* Pd(IO3)2 [Pbca], interstitial Cu, in equilibrium with the phases into which the crystal would decompose: r2SCAN+rVV10 with HSE06 band edges formation energy with Fermi level at valence band top (charge +1) 1.19 eV, formation energy with Fermi level at valence band top (charge 0) 3.18 eV, formation energy with Fermi level at valence band top (charge -1) 6.90 eV
* GaAlN2 [P3m1], Ga vacancy, in the growth that favours it most: r2SCAN with HSE06 band edges formation energy with Fermi level at valence band top (charge +3) 4.80 eV, formation energy with Fermi level at valence band top (charge +2) 5.82 eV, formation energy with Fermi level at valence band top (charge 0) 7.08 eV, formation energy with Fermi level at valence band top (charge -1) 8.87 eV, formation energy with Fermi level at valence band top (charge -2) 11.16 eV, formation energy with Fermi level at valence band top (charge -3) 14.15 eV
* RbSb2 [C2/m], Sb-site Sn (Sn_Sb), most favourable growth environment for this defect, position 4i, (x, y, z) = (0.1, 0, 0.61): r2SCAN+rVV10 with HSE06 band edges formation energy with Fermi level at valence band top (charge 0) 0.45 eV, formation energy with Fermi level at valence band top (charge -1) 0.56 eV
* CaAlO(BO3) [Ccc2], O-site F (F_O), 8d site (0.03, 0.23, 0.02), growth conditions most favorable to the defect: r2SCAN with HSE06 band edges (remark: further charges may be stable) formation energy with Fermi level at valence band top (charge +1) -2.70 eV, formation energy with Fermi level at valence band top (charge -1) 8.47 eV
* Ga2SiSe [I-42d], Si-on-Se antisite (Si_Se), optimal growth conditions for forming the defect: r2SCAN with HSE06 band edges formation energy with Fermi level at valence band top (charge 0) 1.80 eV, formation energy with Fermi level at valence band top (charge -1) 2.02 eV, formation energy with Fermi level at valence band top (charge -2) 2.55 eV
* Ba3SnTeS4 [Cmcm], S vacancy, site 8g at 0.23 0.23 0.25, in the growth that favours it most: r2SCAN+rVV10 with HSE06 band edges (remark: further charges may be stable) formation energy with Fermi level at valence band top (charge +2) -0.90 eV, formation energy with Fermi level at valence band top (charge +1) 0.19 eV, formation energy with Fermi level at valence band top (charge 0) 0.52 eV
* Cs2Pd(N3)4 [P2_1/c], N-site C (C_N), position 4e, fractional coordinates 0.29, 0.63, 0.39, with the crystal's decomposition phases as atomic reservoirs: r2SCAN with HSE06 band edges (remark: further charges may be stable) formation energy with Fermi level at valence band top (charge 0) 1.49 eV, formation energy with Fermi level at valence band top (charge -1) 3.19 eV
* Ga2TeSe2 [I4_1md], Se-on-Te antisite (Se_Te), optimal growth conditions for forming the defect: r2SCAN+rVV10 with HSE06 band edges (remark: further charges may be stable) formation energy with Fermi level at valence band top (charge 0) 0.18 eV, formation energy with Fermi level at valence band top (charge -2) 4.72 eV
* Cs2BeF4 [P2_1/c], F vacancy (V_F), site 4e, (x, y, z) = (0.03, 0.66, 0.42), μ limit with the lowest defect E_form: r2SCAN with HSE06 band edges formation energy with Fermi level at valence band top (charge +1) -5.78 eV, formation energy with Fermi level at valence band top (charge 0) 1.28 eV, formation energy with Fermi level at valence band top (charge -1) 9.63 eV
* Ca2Ge3O8 [C2/m], Ca on Ge's site, site 4h at 0 0.26 0.5, in the growth that favours it most: r2SCAN with HSE06 band edges (remark: further charges may be stable) formation energy with Fermi level at valence band top (charge -1) 5.93 eV, formation energy with Fermi level at valence band top (charge -2) 7.93 eV
* alpha-Tb2S3, Tb-site Hf (Hf_Tb), 4c site (0.01, 0.25, 0.19), most favorable growth conditions for this defect: r2SCAN with HSE06 band edges formation energy with Fermi level at valence band top (charge +1) -1.34 eV, formation energy with Fermi level at valence band top (charge 0) -0.04 eV
* KGeO(PO4) [Pna21], interstitial K, in the growth that favours it most: r2SCAN with HSE06 band edges (remark: further charges may be stable) formation energy with Fermi level at valence band top (charge +1) -1.92 eV